AuSbSe (No. 29); derived from AMSET without the carriers' screening of phonons (r2SCAN's bands fitted to HSE06's, with spin-orbit coupling), and from the phonons' Boltzmann equation (r2SCAN+D4); peak figure of merit with electrons at 600 K for the lattice scaled from 300 K 0.886
Ti2AlC (No. 166); DFT-PBEsol; phonon-limited resistivity at 300 K 15 μΩ cm; vs measured: Ti2AlC (211 MAX phase, P63/mmc): resistivity 36 μΩ cm (300 K)
PdAuAl4 (No. 123); DFT-r2SCAN; plasma frequency 7.65 eV; rms Fermi velocity 11.1 ×10⁵ m/s; resistivity times mean free path 9.64 ×10⁻¹⁶ Ω m²; lowest plasma frequency 7.25 eV; highest plasma frequency 7.85 eV; resistivity times mean free path along best axis 9.12 ×10⁻¹⁶ Ω m²
Ca3Zn3Al (No. 63); DFT-r2SCAN; resistivity times mean free path along worst axis 41.1 ×10⁻¹⁶ Ω m²